Simulation summary

When Ti₆SbTe (Pm-3) is calculated with PET-OMAD, the MLIP-predicted thermal pressure coefficient αK_T at 300 K is 4.02 MPa/K. We ran PET-OMat on LaBC₅ (C222₁) and found that its MLIP-predicted thermal pressure coefficient αK_T at 300 K is 1.81 MPa/K.